Simulation summary

At the rev-vdW-DF2 level, CrP4 (chromium tetraphosphide) (C2/c) shows a formation energy of -0.3 eV/atom.